DFT results

compound	symmetry	functional	frequency of the highest optical mode at the Γ point (LO–TO splitting included) [cm-1]
Li4Ni3Ti5O16	Cm, #8	r2SCAN+U, with HSE06's ε∞	807